rhombohedral MgN₂Ti [R3̄m, no. 166], (101̄10)-oriented surface, N termination above MgTi / r2SCAN / outward displacement of the outermost N atoms relative to the slab centre: -0.10 Å